formula  symmetry  theory  result
GeO2  P6422  SevenNet-l3i5+D3(BJ) (machine-learned potential)  unit cell volume 148.9 Å³; number of atoms in the cell 9; volume per atom 16.55 Å³
tetragonal Ca3ZnN2O  P4/mmm  TM  cell volume (7 atoms) 107.2 Å³
monoclinic aluminum hafnium oxide (Al2Hf2O7)  C2/m  GGA-PBEsol  unit-cell volume (Z = 2) 266.9 Å³
CuO  Fm-3m  vdW-DF3-opt2  conventional cell volume (Z = 4) 74.38 Å³
tetragonal Sc-Co compound Sc2Co  I4/mcm  r2SCAN meta-GGA  unit cell volume (12 atoms) 224.9 Å³; volume per atom 18.74 Å³
TaWMo3  Cm  EAM (force field)  unit cell volume (10 atoms) 161.1 Å³
L10 NiPt  -  EAM (force field)  unit cell volume 25.21 Å³; number of formula units Z 1
AgAl4GeSb3  P-43m  r2SCAN+D4  volume of the conventional unit cell (Z = 1) 230.3 Å³; volume per atom 25.59 Å³
orthorhombic lanthanum cobalt boride (LaCoB4)  Pbam  r2SCAN meta-GGA  volume of the unit cell 257.3 Å³; number of formula units Z 4
orthorhombic calcium iron oxide (CaFe2O4)  C2221  GGA-PBE  unit cell volume 438.2 Å³; number of atoms in the cell 28
Ti3TaAl8  Cm  GGA-PBEsol  unit cell volume (Z = 2) 374.9 Å³
tetragonal potassium iridium germanide (KIr2Ge2)  I4/mmm  r2SCAN meta-GGA  cell volume (10 atoms) 197.8 Å³
tetragonal cadmium tin lead arsenide (Cd2SnPbAs4)  I-42m  PET-MAD-S 1.6 (machine-learned potential)  cell volume V 465.8 Å³; number of atoms in the cell 16
cubic W-Ni-Al compound WNi2Al  Fm-3m  PW91  volume of the unit cell (Z = 4) 206.7 Å³; volume per atom 12.92 Å³
β-GaSe  -  r2SCAN meta-GGA  volume of the conventional unit cell 205.7 Å³; number of formula units Z 4; volume per atom 25.71 Å³
cubic Pd-Co-Sn compound Pd2CoSn  F-43m  GGA-PBEsol  unit cell volume 237.4 Å³; number of atoms in the cell 16
orthorhombic scandium bismuth sulfide (Sc4BiS3)  Pmmm  GGA-PBEsol  conventional cell volume 155.6 Å³; number of atoms in the cell 8
triclinic rubidium sodium neptunium oxide (RbNa2Np2O7)  P-1  r2SCAN+U  volume of the conventional unit cell (Z = 2) 365.3 Å³
rhombohedral lithium tantalum niobium sulfide (Li2TaNbS6)  R3  optB88-vdW  volume of the conventional unit cell (hexagonal axes) 582.8 Å³; number of formula units Z 3
monoclinic palladium selenide (Pd5Se2)  C2/c  r2SCAN meta-GGA  cell volume V 460.0 Å³; number of formula units Z 4
tetragonal strontium lead tin oxide (SrPbSn2O6)  I-42m  GGA-PBEsol  conventional cell volume (Z = 2) 267.3 Å³
Sn8SSe7  Pm  DFT-LDA  unit cell volume 404.5 Å³; number of formula units Z 1
tetragonal Li-Y-Ag compound Li2Y2Ag  P4/nmm  GGA-PBE  unit cell volume (10 atoms) 238.0 Å³
orthorhombic Ba-Au-Zn compound Ba3Au3Zn2  Cmcm  r2SCAN meta-GGA  conventional cell volume 947.5 Å³; number of formula units Z 4
trigonal ordered CdS0.5Se0.5  P3m1  DFT-LDA  volume of the conventional unit cell 102.9 Å³; number of atoms in the cell 4
hexagonal V-Pd compound V3Pd4  P6/mmm  vdW-DF-cx  unit cell volume 96.91 Å³; number of formula units Z 1; volume per atom 13.84 Å³
orthorhombic barium silver fluoride (BaAg3F6)  Cmmm  r2SCAN meta-GGA  volume of the conventional unit cell 362.8 Å³; number of formula units Z 2
tetragonal gallium germanide (Ga8Ge)  I4/mmm  r2SCAN meta-GGA  volume of the conventional unit cell (18 atoms) 324.4 Å³
ZnGa2SnN4  Pc  HSEsol  cell volume V (16 atoms) 193.1 Å³; volume per atom 12.07 Å³
cubic Pd-Zn compound PdZn7  Fm-3m  GGA-PBEsol  unit cell volume (Z = 4) 438.8 Å³; volume per atom 13.71 Å³
cubic manganese nickel oxide (MnNi2O4)  Fd-3m  PBE+U  unit cell volume 590.8 Å³; number of atoms in the cell 56
rhombohedral Y-Mg-Ni compound Y2Mg2Ni15  R-3m  r2SCAN meta-GGA  unit cell volume (hexagonal axes, 57 atoms) 727.9 Å³; volume per atom 12.77 Å³